Calculated properties

crystal  symmetry  theory  result
InIr  Pm-3m  DFT (PBEsol)  unit-cell volume 33.17 Å³; number of formula units Z 1
monoclinic SiGeO4  No. 4  rigid-ion Morse (force field)  unit cell volume 425.3 Å³; number of formula units Z 4; volume per atom 17.72 Å³
Zr3TiO8  Fmm2  DFT (r2SCAN)  volume of the conventional unit cell 531.8 Å³; number of atoms in the cell 48
rhombohedral ordered Mg0.2Zn0.8O  No. 160  AM05  cell volume V (hexagonal axes, 30 atoms) 357.4 Å³
tetragonal SmPt2Zn2  No. 123  optPBE-vdW  volume of the unit cell 99.35 Å³; number of formula units Z 1; volume per atom 19.87 Å³
monoclinic Li3MnFe2O6  No. 12  PBE+U  unit-cell volume 226.1 Å³; number of formula units Z 2; volume per atom 9.420 Å³
orthorhombic ZrTi2C3  No. 71  DFT (r2SCAN)  unit cell volume (12 atoms) 134.4 Å³; volume per atom 11.20 Å³
monoclinic CdMnAlF7  No. 11  r2SCAN+U  unit cell volume 277.6 Å³; number of formula units Z 2